hcp Cd (P63/mmc): theory against experiment

Band gap
- calculated, vdW-DF-C09: 0.00 eV
- calculated, DFT-LDA: 0.00 eV
- calculated, optB86b-vdW: 0.00 eV
- calculated, hybrid DFT (HSE06): 0.00 eV
- calculated, PBEsol+D3: 0.00 eV
- calculated, LDA (VWN): 0.00 eV
- calculated, DFT (PBEsol): 0.00 eV
- calculated, DFT (r2SCAN): 0.00 eV
- calculated, SCAN: 0.00 eV
- calculated, BLYP: 0.00 eV
- calculated, PBE+D3: 0.00 eV
- calculated, DFT (PBE): 0.00 eV
- calculated, WC: 0.00 eV
- calculated, PBE+SOC: 0.00 eV
- expt.: 0 eV (a metal, no gap)

Poisson's ratio
- calculated, optB86b-vdW: 0.341
- calculated, hybrid DFT (HSE06): 0.275
- calculated, SCAN: 0.296
- calculated, DFT (PBE): 0.349
- calculated, vdW-DF3-opt2: 0.322
- calculated, B3LYP: 0.313
- calculated, DFT-LDA: 0.324
- calculated, rev-vdW-DF2: 0.347
- calculated, PBE0: 0.238
- calculated, DFT (r2SCAN): 0.291
- calculated, MS2: 0.293
- calculated, r2SCAN+D3(BJ): 0.31
- calculated, optB88-vdW: 0.365
- calculated, DFT (PBEsol): 0.331
- expt.: 0.3 (isotropic)

C66
- calculated, hybrid DFT (HSE06): 36 GPa
- calculated, r2SCAN+D4: 42 GPa
- calculated, OFR2: 39.7 GPa
- calculated, DFT-LDA: 39.9 GPa
- calculated, PBE0: 45.8 GPa
- calculated, DFT (PBE): 18.2 GPa
- calculated, r2SCANh: 43.3 GPa
- calculated, vdW-DF3-opt2: 28.8 GPa
- calculated, AM05: 41.2 GPa
- calculated, revTPSS: 42.9 GPa
- calculated, DFT (r2SCAN): 38.7 GPa
- calculated, DFT (PBEsol): 32 GPa
- calculated, HSEsol: 45 GPa
- calculated, RPBE: 9.5 GPa
- expt.: 37.6 GPa (hcp, 293 K)
- expt.: 37.5 GPa (hexagonal, single crystal, 298 K)
- expt.: 37.74 GPa (single crystal, 300 K)

Resistivity at 300 K
- calculated, DFT (r2SCAN): 11.38 μΩ cm
- calculated, DFT (PBEsol): 7.796 μΩ cm
- expt.: 6.8 μΩ cm (hcp, 293 K)

Young's modulus
- calculated, optB86b-vdW: 48.6 GPa
- calculated, hybrid DFT (HSE06): 65.6 GPa
- calculated, AM05: 67.3 GPa
- calculated, vdW-DF3-opt2: 52.5 GPa
- calculated, DFT (PBEsol): 53.74 GPa
- calculated, DFT (r2SCAN): 59.8 GPa
- calculated, DFT-LDA: 71.8 GPa
- calculated, DFT (PBE): 18.32 GPa
- calculated, RPBE: 23.5 GPa
- calculated, r2SCANh: 73.7 GPa
- calculated, rev-vdW-DF2: 44.1 GPa
- calculated, MACE-MPA-0 (machine-learned potential): 19.2 GPa
- calculated, r2SCAN+D3: 69.3 GPa
- calculated, PBE0: 81.5 GPa
- expt.: 62.3 GPa (293 K, low reliability)
- expt.: 55 GPa (hcp, average)
- expt.: 63 GPa (hcp, 293 K)

C11
- calculated, revTPSS: 135 GPa
- calculated, DFT (r2SCAN): 127 GPa
- calculated, DFT-LDA: 140 GPa
- calculated, CHGNet 0.3.0 (machine-learned potential): 49.21 GPa
- calculated, DFT (PBE): 63.69 GPa
- calculated, revPBE+D3: 109 GPa
- calculated, OFR2: 133 GPa
- calculated, PBE0: 125 GPa
- calculated, DFT (PBEsol): 126.1 GPa
- calculated, rVV10: 63.5 GPa
- calculated, revPBE: 62.1 GPa
- calculated, MS2: 141 GPa
- calculated, optB88-vdW: 83.9 GPa
- calculated, hybrid DFT (HSE06): 110 GPa
- expt.: 116 GPa (hexagonal, single crystal, 298 K)
- expt.: 113.8 GPa (hcp, single crystal, 298 K)
- expt.: 121 GPa (hexagonal, single crystal, 293 K, isothermal)